Calculated properties

1. Li2TiTeO6 (space group Pnn2): r2SCAN meta-GGA unit cell volume (20 atoms) 209.0 Å³
2. Cl3INV (space group P-1): rVV10 volume of the unit cell (Z = 2) 309.9 Å³
3. NbAl5 (space group Amm2): PET-OMAD-S (machine-learned potential) unit cell volume (12 atoms) 194.3 Å³
4. lithium zirconium phosphide (Li2ZrP2) (space group P-3m1): r2SCAN meta-GGA unit cell volume 85.40 Å³, number of formula units Z 1, volume per atom 17.08 Å³
5. barium silver oxide (BaAg2O2) (space group P-3m1): r2SCAN+rVV10 unit cell volume (5 atoms) 84.65 Å³
6. AsBa2Br (space group R-3m): DFT (PBEsol) cell volume V (hexagonal axes) 445.8 Å³, number of formula units Z 3
7. Y2MgCu2 (space group P4/mbm): r2SCAN meta-GGA unit-cell volume 215.7 Å³, number of formula units Z 2
8. C50H56F4N4O2 (space group P-1): HSE06+D3(BJ) (remark: doubtful: the cell isn't fully relaxed) cell volume V 1060 Å³, number of formula units Z 1
9. strontium copper vanadium sulfide (SrCuVS3) (space group Cmcm): r2SCAN meta-GGA volume of the conventional unit cell (24 atoms) 452.4 Å³
10. Ag4PbBi (space group F-43m): r2SCAN meta-GGA volume of the unit cell (24 atoms) 520.8 Å³
11. ordered Ge0.25Si0.75 (space group R3m): DFT-LDA unit cell volume (hexagonal axes) 244.0 Å³, number of atoms in the cell 12, volume per atom 20.33 Å³
12. Sc-Pt-In compound Sc3PtIn2 (space group P4/mmm): BLYP conventional cell volume 133.2 Å³, number of formula units Z 1
13. cesium copper oxide (CsCuO) (space group Cmcm): r2SCAN+rVV10 volume of the conventional unit cell (Z = 4) 302.3 Å³, volume per atom 25.19 Å³
14. sodium bismuth cadmium chloride (NaBiCd2Cl8) (space group P2/m): r2SCAN+rVV10 cell volume 309.6 Å³, number of formula units Z 1, volume per atom 25.80 Å³
15. Nb-W-Mo compound Nb3W2Mo2 (space group R-3m): HSE06 hybrid DFT conventional cell volume (hexagonal axes, 21 atoms) 343.4 Å³
16. BiIrTe (space group Pca21): rev-vdW-DF2 unit cell volume 285.1 Å³, number of atoms in the cell 12